Simulation summary

La₅B₄N₉ (Pbcm), holes by HSE06 => highest power factor over relaxation time (300 K) 4.8 ×10¹⁰ W/(m K² s), highest power factor over relaxation time (600 K) 8.4 ×10¹⁰ W/(m K² s), highest power factor over relaxation time (900 K) 9.4 ×10¹⁰ W/(m K² s)
Ba₃GeO₅ (P4̄3m), holes by HSE06+SOC => highest power factor over relaxation time (300 K) 66 ×10¹⁰ W/(m K² s), highest power factor over relaxation time (600 K) 110 ×10¹⁰ W/(m K² s), highest power factor over relaxation time (900 K) 120 ×10¹⁰ W/(m K² s)